When GeO [No. 31] is calculated with r²SCAN+rVV10 and r²SCAN, the mean longitudinal polar phonon is 68 meV.

When Mg(IO3)2 [P21] is calculated with DFT-r2SCAN, the mean longitudinal polar phonon is 63 meV.

When BaSr₃Bi₂O [No. 107] is calculated with r²SCAN+rVV10 and r²SCAN, the mean longitudinal polar phonon is 22 meV.

We ran DFT-r2SCAN on Ca₂LaBiO₆ [No. 148] and found that its mean longitudinal polar phonon is 60 meV.

When CsYZnSe₃ [No. 63] is calculated with r²SCAN+rVV10 and r²SCAN, the mean longitudinal polar phonon is 23 meV.

We ran DFT-r2SCAN on type-II clathrate Ge [Fd-3m] and found that its mean longitudinal polar phonon is 19 meV.

We ran r²SCAN+rVV10 and r²SCAN on FeC₆N₆H₄ [No. 14] and found that its mean longitudinal polar phonon is 79 meV.

When CdZnO2 [Pna21] is calculated with DFT-r2SCAN, the mean longitudinal polar phonon is 60 meV.